Simulation summary

According to DFT (r2SCAN), monoclinic CaBiO2Br in P21/m has an electron density of states mass of 2.4 m_e, an effective density of conduction states at 300 K of 9.1e+19 per cm³, a distance to the next conduction band of 0.35 eV, a hole mass of 1.6 m_e, a hole density of states mass of 2.4 m_e and an effective density of valence states at 300 K of 9.4e+19 per cm³.